r2SCAN meta-GGA gives TiSi on top of AlN(0001̄) a γ_int of 2.91 J m⁻².
r2SCAN meta-GGA predicts that Au₂Pd₉Co in P4/mmm has a formation energy per atom of -0.04 eV per atom.
HISS predicts that In₂Ag₃Ni in P3̄m1 has a minimum optical phonon frequency ω_min at the Γ point (imaginary modes negative) of 51.80 cm-1.
r2SCAN meta-GGA gives Ag₂CuLa in C2/c a n(Ag 4d) per atom summed over filled states of 9.8 and a mean energy of the filled silver 4d states measured from the Fermi level of -5.09 eV.
r2SCAN meta-GGA predicts that V₂ZrRaO₈ in P3̄m1 has a theoretical band-gap energy of 3.44 eV.
PBEsol + spin-orbit coupling predicts that Ga₃PtBa₄ in Pmm2 has a temperature coefficient of resistivity at 300 K of 0.34 % per K, a volume resistivity at 77 K of 45 μΩ·cm, a resistivity of a 8 nm nanowire along the most favorable of the three axes at 300 K of 130 μΩ·cm, an electronic mean free path λ at T = 300 K weighted by contribution to the current of 1.5 nm, a transport relaxation time τ_tr (Drude model, 300 K) of 5.0 fs and a Wiedemann–Franz electronic thermal conductivity at 300 K of 3.7 W m⁻¹ K⁻¹.
r2SCAN meta-GGA predicts that AuBi₆O₁₂ in R3̄ has a D(E_F) of 0.47 per eV per atom.
r2SCAN+rVV10 predicts that CdAg₂GeTe₂Se₂ in Fmm2 has a mean vibrational wavenumber of the Ag sublattice of 78 cm-1, a mean vibrational wavenumber of the Cd sublattice of 88 cm-1, a mean vibrational wavenumber of the Ge sublattice of 183 cm-1, a mean vibrational wavenumber of the Te sublattice of 110 cm-1 and a mean vibrational wavenumber of the Se sublattice of 144 cm-1.